Computed values

Task: estimate the r2SCAN+rVV10 result for Pt2InAs (P-6m2).
Answer: bulk modulus B0 154 GPa

Task: estimate the hybrid DFT (HSE06) result for soddyite (U2SiO8·2H2O).
Answer: calculated direct gap Eg^dir 4.07 eV, calculated Eg (with SOC) 3.78 eV and calculated direct gap Eg,dir with spin-orbit coupling included 3.78 eV

Task: estimate the DFT (r2SCAN) result for Ba2Au3As (Fmmm).
Answer: ε2^inter(0.5 eV) 13, ε2^inter(0.75 eV) 24, ε2^inter(1 eV) 15, ε2^inter(1.25 eV) 16, ε2^inter(1.5 eV) 16 and ε2^inter(2 eV) 14

Task: estimate the PET-OMat-S (machine-learned potential) result for LuCu2Si (Cmcm) (+2% biaxial strain in the (100) plane, other dimensions held).
Answer: strain-induced change in total energy 8.581 meV per atom and average in-plane stress (σxx + σyy)/2 (tensile > 0) 4.243 GPa

Task: estimate the r2SCAN+U result for RbCaTiF6 (Imma).
Answer: distance to the convex hull 55 meV per atom and crystal density 3.31 g/cm3

Task: estimate the DFT (r2SCAN) result for Sc6Rh5Al7 (P63/mcm).
Answer: absorption cross section per particle volume (C_abs/V) for a small sphere immersed in water, 400 to 700 nm 18 μm²/μm³ and absorption cross section per particle volume (C_abs/V) for a small sphere immersed in water, 700 to 1350 nm 4.3 μm²/μm³

Task: estimate the r2SCAN on a learned potential's paths result for migration of the B vacancy in YbB4 (P4/mbm) (path: the easiest).
Answer: barrier height for migration 0.51 eV

Q: What does derived from HSE06, and from the study of self-trapping (r2SCAN, with the carrier's self-interaction removed), with any spin-orbit correction give for Zn4Ta2O9 (P-3c1)?
A: The calculated Eg (incl. any SOC shift) − STH level depth is 3.88 eV.

Q: What does r2SCAN with HSE06 band edges give for C_As in MgGeAs2 (I-42d) (under the most favorable growth conditions for the defect)?
A: The defect formation energy of the +1 charge state for EF at the valence band edge is 3.88 eV, the defect formation energy of the 0 charge state for EF at the valence band edge is 3.12 eV and the defect formation energy of the -1 charge state for EF at the valence band edge is 3.15 eV.

Q: What does r2SCANh give for PN (P1)?
A: The calculated lowest direct band-gap energy E_dir is 2.949 eV.

Q: What does DFT (r2SCAN) give for RhPTe (Pbca)?
A: The average second-order on-site IFC of Rh atoms is 242 N/m, the average second-order on-site IFC of P atoms is 205 N/m and the average second-order on-site IFC of Te atoms is 190 N/m.

Q: What does r2SCAN+rVV10 give for PbTcO4I (C2/m)?
A: The density-of-states mass of conduction electrons is 5.4 m_0, the effective density of states at the conduction band edge at room temperature is 3.2e+20 per cm³, the energy separation to the next conduction band is 0.07 eV, the hole effective mass is 1.0 m_0, the valence-band density-of-states effective mass is 5.0 m_0 and the Nv at room temperature is 2.8e+20 per cm³.

Q: What does DFT (r2SCAN) give for V2IrB2 (Pnnm)?
A: The closest B–B contact distance is 1.78 angstrom, the minimum iridium–boron bond distance d_min is 2.15 angstrom and the minimum vanadium–boron bond distance d_min is 2.24 angstrom.

Task: estimate the DFT (r2SCAN) result for a neutral La vacancy in La3Ga4Al7 (C2/m) (site 4i at 0.32 0 0.31, La-rich).
Answer: formation enthalpy 3.06 eV

Q: What does DFT (r2SCAN) give for AgSO4 (I-4)?
A: The formation energy is -0.99 eV per atom.

Q: What does r2SCAN+rVV10 give for Hg2BeTe3 (Cmc21) (at 300 K)?
A: The frequency at 50% cumulative lattice thermal conductivity is 14 cm-1 and the frequency at 90% cumulative lattice thermal conductivity is 60 cm-1.

Task: estimate the DFT (r2SCAN) result for ZrPdAs (Pmmn).
Answer: stiffness matrix element C11 221 GPa, stiffness matrix element C12 123 GPa, stiffness matrix element C13 132 GPa, stiffness matrix element C22 230 GPa, stiffness matrix element C23 108 GPa and stiffness matrix element C33 223 GPa

Task: estimate the r2SCAN+rVV10 result for monoclinic NbSe3(10-1) on cubic Si(111).
Answer: shortest interfacial contact distance 2.40 angstrom

Q: What does r2SCAN+U give for FeGeSbO6 (P42nm)?
A: The hole effective mass in the ab plane is 1.5 m_0 and the c-axis hole effective mass is 2.1 m_0.

Q: What does DFT (r2SCAN) give for La7IrPt4 (Cm)?
A: The total DOS at the Fermi energy calculated with SOC is 0.67 per eV per atom and the SOC-corrected cohesive energy is 5.49 eV per atom.

Task: estimate the r2SCAN+rVV10 result for V_Se (q = 0) in Ag2BeSnSe4 (I-4) (Se-rich conditions).
Answer: formation enthalpy 1.67 eV

Task: estimate the r2SCAN+rVV10 result for La3ScTe6 (Pnnm).
Answer: effective mass of electrons 0.42 m_0

Q: What does r2SCAN + SOC give for holes in Ba4TeSe3 (Pmmm)?
A: The absolute Seebeck coefficient S(T = 300 K) at doping level N = 1e+18 cm⁻³ is 493 μV/K, the absolute Seebeck coefficient S(T = 300 K) at doping level N = 1e+19 cm⁻³ is 304 μV/K, the absolute Seebeck coefficient S(T = 300 K) at doping level N = 1e+20 cm⁻³ is 154 μV/K and the absolute Seebeck coefficient S(T = 300 K) at doping level N = 1e+21 cm⁻³ is 57 μV/K.

Task: estimate the r2SCAN+rVV10 result for CsTlPb2Cl6 (Amm2).
Answer: splitting of the top two valence bands 1.17 eV